First-principles data

When Mg on Y's site in YPS4 (I41/acd) (site 8a at 0 0.25 0.38) is calculated with r2SCAN with HSE06 band edges, the unpaired-spin count for q = +1 is 0.00, the unpaired-spin count for q = 0 is 1 and the unpaired-spin count for q = -1 is 0.00.
We ran r2SCAN+rVV10 with HSE06 band edges on the point defect S(Mo) in 2H-MoS2 (P63/mmc) and found that its unpaired-spin count for q = 0 is 0.00, its unpaired-spin count for q = -1 is 1 and its unpaired-spin count for q = -2 is 0.00.
We ran r2SCAN with HSE06 band edges on the point defect Li(i) in CrVO4-type InPO4 (remark: further charges may be stable) and found that its unpaired-spin count for q = +1 is 0.00 and its unpaired-spin count for q = 0 is 1.
We ran r2SCAN+rVV10 with HSE06 band edges on the point defect V(O) in C18H6F6N2O4 (P21/c) (on the 4e position, fractional coordinates 0.18, 0.66, 0.31) and found that its unpaired-spin count for q = 0 is 0.00 and its unpaired-spin count for q = -1 is 1.